Simulation summary

formula & space group & system & theory & result & experiment \\
\hline
TiSe3 & P21/m & - & r2SCAN+rVV10 & theoretical density 5.44 g/cm3; energy relative to competing phases 11 meV atom⁻¹; cohesive energy (E$_{coh}$) 4.22 eV per atom & - \\
NbAs & I41md & - & GGA-PBE & theoretical density 7.86 g/cm3; energy relative to competing phases -86 meV atom⁻¹; cohesive energy (E$_{coh}$) 5.67 eV per atom; density of states at the Fermi level 0.07 per eV per atom & density = 7.93 g/cm³ (tetragonal) \\
monoclinic LiAsF$_{4}$ & C2 & - & r²SCAN & theoretical density 2.81 g/cm3; energy relative to competing phases 58 meV atom⁻¹ & - \\
tetragonal ZrZnGa$_{2}$ & P4/mmm & - & r²SCAN & theoretical density 7.43 g/cm3; energy relative to competing phases -11 meV atom⁻¹; cohesive energy (E$_{coh}$) 3.74 eV per atom; density of states at the Fermi level 0.24 per eV per atom & - \\
SBr2 & Fdd2 & - & r2SCAN+rVV10 & theoretical density 3.37 g/cm3; cohesive energy (E$_{coh}$) 1.92 eV per atom & - \\
Ca3V2N5 & I4/mmm & - & r²SCAN & theoretical density 3.60 g/cm3; energy relative to competing phases 161 meV atom⁻¹; cohesive energy (E$_{coh}$) 5.20 eV per atom; density of states at the Fermi level 0.34 per eV per atom & - \\
rhombohedral RbCd$_{2}$Zn$_{2}$Sb$_{3}$ & R$\bar{3}$m & - & r2SCAN+rVV10 & theoretical density 5.64 g/cm3; energy relative to competing phases 23 meV atom⁻¹; cohesive energy (E$_{coh}$) 2.12 eV per atom & - \\
tetragonal EuMg$_{2}$H$_{6}$ & P4/mmm & - & r²SCAN & theoretical density 3.10 g/cm3; energy relative to competing phases -4 meV atom⁻¹; cohesive energy (E$_{coh}$) 2.60 eV per atom; density of states at the Fermi level 0.01 per eV per atom & - \\
monoclinic KTiTaO$_{5}$ & P2$_{1}$/m & - & r²SCAN & theoretical density 4.75 g/cm3; energy relative to competing phases 70 meV atom⁻¹; cohesive energy (E$_{coh}$) 6.47 eV per atom & - \\
Sc2MoO6 & R3 & - & r2SCAN+rVV10 & theoretical density 4.16 g/cm3; cohesive energy (E$_{coh}$) 6.55 eV per atom & - \\
hexagonal CsLuHg$_{4}$ & P6/mmm & - & r²SCAN & theoretical density 9.91 g/cm3; energy relative to competing phases 52 meV atom⁻¹; cohesive energy (E$_{coh}$) 1.44 eV per atom; density of states at the Fermi level 0.55 per eV per atom & - \\
tetragonal NaPd$_{2}$H$_{2}$ & I4/mmm & - & r²SCAN & theoretical density 7.18 g/cm3; energy relative to competing phases 71 meV atom⁻¹; density of states at the Fermi level 0.17 per eV per atom & - \\
orthorhombic RbLiCl$_{2}$ & Cmcm & - & r2SCAN+rVV10 & theoretical density 2.60 g/cm3; energy relative to competing phases -2 meV atom⁻¹; cohesive energy (E$_{coh}$) 3.48 eV per atom & - \\
hexagonal LiC$_{6}$Br & P$\bar{6}$m2 & - & r2SCAN+rVV10 & theoretical density 2.39 g/cm3; energy relative to competing phases 48 meV atom⁻¹; cohesive energy (E$_{coh}$) 6.56 eV per atom & - \\
tetragonal Rb$_{4}$Au$_{2}$Te & I4/mmm & - & r²SCAN & theoretical density 4.86 g/cm3; cohesive energy (E$_{coh}$) 2.40 eV per atom & - \\
Ti4Mo3Zn & Im-3m & - & GGA-PBE & theoretical density 7.19 g/cm3; energy relative to competing phases 35 meV atom⁻¹; cohesive energy (E$_{coh}$) 5.24 eV per atom; density of states at the Fermi level 1.18 per eV per atom & - \\
monoclinic FeThRuO$_{6}$ & P2$_{1}$/m & - & r2SCAN+U & theoretical density 6.96 g/cm3 & - \\
Cs3Fe4(PO4)4 & P1 & - & r²SCAN & theoretical density 3.56 g/cm3; cohesive energy (E$_{coh}$) 5.10 eV per atom; density of states at the Fermi level 0.477 per eV per atom & - \\
monoclinic KCoSi$_{2}$O$_{6}$ & C2/c & non-spin-polarized & r²SCAN & theoretical density 3.89 g/cm3; cohesive energy (E$_{coh}$) 5.55 eV per atom & - \\
rhombohedral Ni$_{5}$Te$_{2}$O$_{12}$ & R3 & - & r2SCAN+U & theoretical density 6.17 g/cm3; energy relative to competing phases 65 meV atom⁻¹ & - \\
cubic Ni$_{2}$Se & Fm$\bar{3}$m & - & GGA-PBE & theoretical density 7.68 g/cm3; energy relative to competing phases 215 meV atom⁻¹; cohesive energy (E$_{coh}$) 4.05 eV per atom; density of states at the Fermi level 1.16 per eV per atom & - \\
PbHgS2 & R-3m & - & r²SCAN & theoretical density 8.27 g/cm3 & - \\
tetragonal RbCd$_{4}$As$_{3}$ & P4/mmm & - & r²SCAN & theoretical density 5.79 g/cm3; energy relative to competing phases 9 meV atom⁻¹; cohesive energy (E$_{coh}$) 2.05 eV per atom & - \\
orthorhombic Nb$_{3}$Mn$_{6}$Fe$_{2}$B$_{4}$ & Immm & - & r²SCAN & theoretical density 6.94 g/cm3; cohesive energy (E$_{coh}$) 5.21 eV per atom; density of states at the Fermi level 0.457 per eV per atom & - \\